Calculated properties

SrPu4O12 (strontium plutonium oxide) (C2/m, no. 12) by r²SCAN => formation energy relative to the convex hull 121 meV/atom, cohesion energy 5.72 eV atom⁻¹, mass per unit volume 7.26 g/cm3, E_form (SOC) -2.934 eV atom⁻¹
CsBaUO4 (cesium barium uranium oxide) (I4mm, no. 107) by r2SCAN+U => m_e* in the ab plane 2.1 m0, c-axis electron effective mass 7.7 m0
Ba3In2O4S2 (I4/mmm) by r²SCAN => average QTAIM charge of Ba 1.51 e, average QTAIM charge of In 1.69 e, average QTAIM charge of O -1.36 e, average QTAIM charge of S -1.25 e
LaF2 (lanthanum fluoride) (I4/mmm, no. 139), (102) face by r²SCAN (remark: perhaps lowered by a distortion) => specific surface energy 0.3 J/m²
Mg3(BO3)F3 (P6_3/m, no. 176), O vacancy defect (VO) by r2SCAN with HSE06 band edges (remark: further charges may be stable) => N_unpaired (q = +2) 0.00, N_unpaired (q = +1) 1, N_unpaired (q = 0) 0.00, N_unpaired (q = -1) 1, N_unpaired (q = -2) 0.00
MoMn2GeC (Cmcm) by r²SCAN => formation energy from the elements -0.1 eV atom⁻¹
Rb2POF5 (I4mm, no. 107) by r²SCAN => formation energy relative to the convex hull 47 meV/atom, cohesion energy 4.19 eV atom⁻¹, mass per unit volume 3.48 g/cm3
As2Se3 (Pnma), (100) surface by r2SCAN+D4 => specific surface energy 0.2 J/m²
Na3Bi2MnSe6 (sodium bismuth manganese selenide) (P-1, no. 2) by r2SCAN+rVV10 => formation energy relative to the convex hull 33 meV/atom, cohesion energy 3.22 eV atom⁻¹, mass per unit volume 5.67 g/cm3, E_form (SOC) -0.825 eV atom⁻¹
BaCo(SeO3)2 (Pnma) by r2SCAN+U => mean Bader basin volume V_Bader of Ba 25.1 Å^3, mean Bader basin volume V_Bader of Co 9.3 Å^3, mean Bader basin volume V_Bader of Se 14.5 Å^3, mean Bader basin volume V_Bader of O 14.6 Å^3
BaGeTeO6 (P312, no. 149), O vacancy defect (VO) by r2SCAN with HSE06 band edges (remark: further charges may be stable) => N_unpaired (q = +2) 0.00, N_unpaired (q = +1) 1, N_unpaired (q = 0) 0.00
CuPt3O8 (copper platinum oxide) (R-3m, no. 166), evaluated at temperature T = 300 K by r2SCAN+rVV10 => median group velocity of heat-carrying phonons along the direction of highest thermal conductivity 2.7 km s⁻¹, median lifetime of heat-carrying phonons along the direction of highest thermal conductivity 31 ps
SnSi4 (tin silicide) (Imm2, no. 44) by r²SCAN => polycrystalline shear wave velocity 4.086 km s⁻¹, Debye characteristic temperature from elastic data 475.5 K
MgTi2Si4O12 (P1, no. 1) by r2SCAN+U => titanium 3d occupation number per atom 2.1, occupied Ti 3d band centre relative to the VBM -3.56 eV, silicon 3p occupation number per atom 0.9, occupied Si 3p band centre relative to the VBM -7.40 eV, oxygen 2p occupation number per atom 5.2, occupied O 2p band centre relative to the VBM -5.65 eV
CaSnAs2O8 (C2/m) by GGA-PBEsol => K_0 59 GPa
Au-Sn-In compound AuSn2In (I4/mmm, no. 139) by mBEEF => theoretical band gap E_g 0.0 eV
CaV2O6 (calcium vanadium oxide) (C222, no. 21) by r²SCAN => mean Bader basin volume V_Bader of Ca 12.6 Å^3, mean Bader basin volume V_Bader of V 7.5 Å^3, mean Bader basin volume V_Bader of O 15.8 Å^3
Ta-V-Al compound Ta3V8Al (P3m1, no. 156) by r²SCAN => tantalum 5d occupation number per atom 4.1, DOS-weighted average of E − E_F over occupied Ta 5d states -1.69 eV, vanadium 3d occupation number per atom 4.0, DOS-weighted average of E − E_F over occupied V 3d states -1.41 eV, aluminum 3p occupation number per atom 2.6, DOS-weighted average of E − E_F over occupied Al 3p states -2.80 eV
V-Mo-Fe compound V2MoFe (P4/mmm, no. 123) by r²SCAN => vanadium 3d occupation number per atom 3.9, DOS-weighted average of E − E_F over occupied V 3d states -2.00 eV, molybdenum 4d occupation number per atom 5.4, DOS-weighted average of E − E_F over occupied Mo 4d states -2.43 eV, iron 3d occupation number per atom 6.7, DOS-weighted average of E − E_F over occupied Fe 3d states -2.82 eV
Li-Au-Ga compound Li3AuGa2 (I4_1/amd, no. 141) by r²SCAN => V/N 15 A^3/atom
Ti(0001) on ZrO2-ended BaZrO3(001) (cubic perovskite structure) by r2SCAN+rVV10 with HSE06 band edges => Schottky barrier height for electrons 0.545 eV
Ca3LaH8 (calcium lanthanum hydride) (Pm-3m, no. 221) by r²SCAN => mass per unit volume 2.69 g/cm3, formation energy ΔE_cp relative to the most competing phases 28 meV/atom, cohesion energy 3.07 eV atom⁻¹, electronic DOS g(E_F) 0.17 per eV per atom
Ca6Sb2AsP (P2_1/c, no. 14), Fe at the Ca position (FeCa), 4e site (0.37, 0.05, 0.25) by HSE06 (remark: further charges may be stable) => E(0/+1) - E_VBM 0.41 eV, donor ionization energy (0/+1) 1.29 eV
CsHg2PuCl8 (cesium mercury plutonium chloride) (P-1, no. 2) by r2SCAN+rVV10 => energy separation to the next valence band of the same spin 0.16 eV, separation of the valence-band edges of the two spin channels 2.15 eV
SrMg14FeSi8O32 (P-1, no. 2) by r2SCAN+U => formation energy from the elements -3.1 eV atom⁻¹
KAuSe2 (potassium gold selenide) (P4/mbm, no. 127) by r2SCAN+SOC (remark: The undoped crystal's own electrons and holes change the coefficient by 10 μV/K or more up to 10¹⁹ per cm³ at 900 K, and the second set's often at heavier doping and lower temperature too. Those values, of which some even have their sign reversed, hang on the gap, and on giving electrons and holes the same relaxation time. r2SCAN usually makes a gap too narrow. HSE06 gives these bands a gap of 1.60 eV) => relaxation-time-normalized electrical conductivity of the undoped crystal at 600 K 0.0014 ×10¹⁸ per Ω m s, relaxation-time-normalized electrical conductivity of the undoped crystal at 900 K 0.059 ×10¹⁸ per Ω m s
PrOs2Si2 (praseodymium osmium silicide) (I4/mmm, no. 139) by r²SCAN => lightness in the CIE L*a*b* color space 69, CIELAB red-green coordinate a* 0.00, yellowness (b*) 2, C* (CIELAB color) 2
HgCdTe2(100) [zincblende (110)]/hexagonal CdSe(10-10) heterointerface by r2SCAN+rVV10 with HSE06 band edges => valence-band edge of HgCdTe2 above that of CdSe 0.727 eV, conduction-band edge of HgCdTe2 above that of CdSe -0.297 eV
AgIn2BiS2 (I-4m2) by MACE-MPA-0 (machine-learned potential) => lowest zone-center optical phonon frequency (negative if imaginary) 34.51 cm-1
La-Co-Ga compound LaCoGa (P2_1/c, no. 14) by r²SCAN => electric field gradient (EFG) V_zz at lanthanum nuclei 17.9 ×10²¹ V/m², EFG asymmetry parameter η at the La site 0.17, absolute value of eQV_zz/h at the lanthanum nucleus 89.3 MHz, La NQR frequency ν_NQR (highest line) 19.1 MHz, electric field gradient (EFG) V_zz at cobalt nuclei 10.3 ×10²¹ V/m², EFG asymmetry parameter η at the Co site 0.24
6H-perovskite Ba3ZnSb2O9 by r²SCAN => absolute value of eQV_zz/h at the antimony nucleus 23.1 MHz, Sb NQR frequency ν_NQR (highest line) 6.92 MHz
tavorite LiFe(SO4)F (P-1, no. 2) by r2SCAN+U => C45 4.1 GPa, C46 2.9 GPa, C56 5.6 GPa